DFT results

Formula & Symmetry & Functional & Remark & Result \\
\hline
Sc₅Ge₂Bi & #140 & r²SCAN & - & net moment 1.98 μB/formula unit \\
V₂Tm₂O₇ & #227 & r²SCAN & 4f moments left out & magnetic moment 2.00 μB per formula unit \\
Al₃GdCaO₇ & #4 & r²SCAN & - & net magnetic moment 7.00 μB per formula unit \\
Nb₄Ti₂N₃Cl₅F & #2 & r2SCAN+D4 & - & total magnetic moment 0.00 μB per formula unit \\
BiOsBa₂O₆ & #148 & B3LYP & not the ground state & M_tot 3.0 μB per formula unit \\
Ta8B11 & Imm2 & r²SCAN & - & total magnetic moment 0.00 μB per formula unit \\
AlCuSeS & #24 & HSE06+D3 & - & total magnetic moment per formula unit 0.00 μB \\
Hf₂FeKO₆ & #38 & WC & not the ground state & total magnetic moment per formula unit 5.0 μB \\
Co₃Fe₅ & #10 & r²SCAN & - & magnetic moment per formula unit 19.46 μB \\
Sc₃LaBa₂O₈ & #123 & GGA-PBE & - & magnetic moment 0.00 μB/formula unit \\
CO₂ (carbon dioxide) & #136 & r²SCAN & - & M_tot 0.00 μB per formula unit \\
CrSrF₄ & #140 & r2SCAN+U+rVV10 & the magnetic order is undecided & magnetic moment 4.00 μB per formula unit \\
VPd6Au & P4/mmm & r²SCAN & - & net magnetic moment 0.00 μB/formula unit \\
Cu₅Ni₂Ru & #12 & GGA-PBEsol & another spin order may be lower & net magnetic moment 1.46 μB/formula unit \\
MnNi4Zn7 & P-1 & r²SCAN & - & magnetic moment per formula unit 0.00 μB \\
Co₄FeTi & #216 & r²SCAN & doubtful & M_tot 8.58 μB per formula unit \\
L21 GaFe₂Ti & - & r²SCAN & - & total magnetic moment per formula unit 0.94 μB \\
WMnHgBr₇ & #12 & r2SCAN+U+rVV10 & - & total spin moment per formula unit 5.0 μB \\
MoVS4 & P-6m2 & r²SCAN & - & total spin moment per formula unit 0.94 μB \\
TcCsO₂F₄ & #8 & r2SCAN+rVV10 & - & total spin moment per formula unit 0.00 μB \\
Fe₅WTi₂B₂ & #127 & r²SCAN & - & total spin moment 0.00 μB per formula unit \\
Li₂GeSe₃ & #38 & r2SCAN+rVV10 & - & magnetic moment 0.00 μB per formula unit \\
ZrEuC₄ & #12 & r²SCAN & another spin order may be lower & magnetic moment per formula unit 6.61 μB \\
Rh₄Ge₃Sb & #6 & r²SCAN & - & magnetic moment 0.00 μB per formula unit \\
Al₅Mn₂ & #194 & r²SCAN & - & total magnetic moment per formula unit 0.00 μB \\
CaSrO₂ & #166 & r²SCAN & - & M_tot 0.00 μB per formula unit \\
TiScAs & #129 & r2SCAN+rVV10 & the magnetic order is undecided & total magnetic moment per formula unit 0.00 μB \\
TaHfN₃ & #62 & r²SCAN & - & net moment per formula unit 0.00 μB \\
PrSiC₆ & #191 & r2SCAN+D4 & 4f moments left out & total magnetic moment 0.00 μB per formula unit \\
Sr3O2 & P-3m1 & r²SCAN & - & magnetic moment 0.00 μB/formula unit \\
Hf₁₂CsC₃N₁₂ & #12 & GGA-PBEsol & - & magnetic moment 0.00 μB per formula unit \\
C₈H₆Cl₂CuN₂ & #12 & r2SCAN+rVV10 & - & net magnetic moment 0.00 μB/formula unit \\